Computed values

MnFe2C [P21/c] by PBEsol+DMFT -> electronic heat capacity coefficient γ 19.224 mJ/(mol K²)
HfNi4Zn8 [I4/mmm] by DFT (r2SCAN) -> energy above hull 26 meV/atom, cohesive energy 3.07 eV/atom, states at Fermi level 0.49 per eV per atom, unenhanced Sommerfeld coefficient 14.8 mJ/(mol K²), density 9.06 g/cm³, formation energy with spin-orbit coupling -0.245 eV/atom
Mg3NbAu4 [P4/mmm], (001)-plane biaxial strain: +2% by PBEsol+DMFT -> electronic heat capacity coefficient γ 9.496 mJ/(mol K²)
RhNi3 [I4/mmm], cell parameters taken from CoNi3 by PBEsol+DMFT -> electronic heat capacity coefficient γ 34.408 mJ/(mol K²)